First-principles data

[PBEsol+DMFT at 600 K, paramagnetic] Mg5Co2O7 (C2/m), double counting: following, kelvin: 600: DMFT band gap in the paramagnetic phase = 4.5 eV, largest unscreened (instantaneous) local moment along one axis within DMFT = 2.90 μB
[PBEsol+DMFT at 600 K, paramagnetic] tetragonal MnKS2 (I-4m2), kelvin: 600: DMFT band gap in the paramagnetic phase = 0.0 eV, largest long-time local moment (z component, paramagnetic DMFT) = 4.0 μB, largest unscreened (instantaneous) local moment along one axis within DMFT = 4.15 μB
[PBEsol+DMFT at 600 K, paramagnetic] triclinic MnMgB2O5 (P-1), double counting: following, kelvin: 600: DMFT band gap in the paramagnetic phase = 5.1 eV, largest long-time local moment (z component, paramagnetic DMFT) = 4.9 μB, largest unscreened (instantaneous) local moment along one axis within DMFT = 4.87 μB
[PBEsol+DMFT at 600 K, paramagnetic] Sr2NiSbO6 (I4/m), double counting: following, kelvin: 600: DMFT band gap in the paramagnetic phase = 0.0 eV, largest long-time local moment (z component, paramagnetic DMFT) = 1.0 μB, largest unscreened (instantaneous) local moment along one axis within DMFT = 1.37 μB
[PBEsol+DMFT at 600 K, paramagnetic] monoclinic TaNiSr2O6 (C2/c), double counting: following, kelvin: 600: DMFT band gap in the paramagnetic phase = 0.0 eV, largest long-time local moment (z component, paramagnetic DMFT) = 1.0 μB, largest unscreened (instantaneous) local moment along one axis within DMFT = 1.36 μB
[PBEsol+DMFT at 600 K, paramagnetic] zircon-type yttrium chromate(V), double counting: following, kelvin: 600: DMFT band gap in the paramagnetic phase = 0.0 eV, largest long-time local moment (z component, paramagnetic DMFT) = 0.9 μB, largest unscreened (instantaneous) local moment along one axis within DMFT = 1.79 μB
[PBEsol+DMFT at 600 K, paramagnetic] tetragonal manganese sulfate (I4_1/amd), double counting: following, kelvin: 600: DMFT band gap in the paramagnetic phase = 6.7 eV, largest long-time local moment (z component, paramagnetic DMFT) = 4.9 μB, largest unscreened (instantaneous) local moment along one axis within DMFT = 4.90 μB
[PBEsol+DMFT at 600 K, paramagnetic] thortveitite-type manganese pyroarsenate, double counting: following, kelvin: 600: DMFT band gap in the paramagnetic phase = 3.3 eV, largest long-time local moment (z component, paramagnetic DMFT) = 4.9 μB, largest unscreened (instantaneous) local moment along one axis within DMFT = 4.88 μB
[PBEsol+DMFT at 600 K, paramagnetic] monoclinic MoZrBr2Cl6 (P2), double counting: following, kelvin: 600: DMFT band gap in the paramagnetic phase = 0.0 eV, largest long-time local moment (z component, paramagnetic DMFT) = 1.9 μB, largest unscreened (instantaneous) local moment along one axis within DMFT = 2.27 μB
[PBEsol+DMFT at 600 K, paramagnetic] monoclinic MnB2O4 (C2/c), double counting: following, kelvin: 600: DMFT band gap in the paramagnetic phase = 6.2 eV, largest long-time local moment (z component, paramagnetic DMFT) = 4.9 μB, largest unscreened (instantaneous) local moment along one axis within DMFT = 4.89 μB
[PBEsol+DMFT at 600 K, paramagnetic] Ca2MnO3 (P-3m1), double counting: following, kelvin: 600: DMFT band gap in the paramagnetic phase = 3.9 eV, largest long-time local moment (z component, paramagnetic DMFT) = 4.9 μB, largest unscreened (instantaneous) local moment along one axis within DMFT = 4.87 μB
[PBEsol+DMFT at 600 K, paramagnetic] BaMnF4 (Cmc21), double counting: following, kelvin: 600: DMFT band gap in the paramagnetic phase = 6.5 eV, largest long-time local moment (z component, paramagnetic DMFT) = 4.9 μB, largest unscreened (instantaneous) local moment along one axis within DMFT = 4.93 μB